Calculated properties

Task: estimate the DFT (r2SCAN) result for In2Ga2BAs5 [Imm2] (Imm2 configuration, 20% heteroatomic pairs).
Answer: energy relative to the I-4m2 order -4.008 meV/atom

Q: What does BEEF-vdW give for ScRhCoSi2 [F222] (remark: doubtful: it includes the strain energy of another functional's geometry)?
A: The energy relative to the I-4m2 order is -6.823 meV/atom.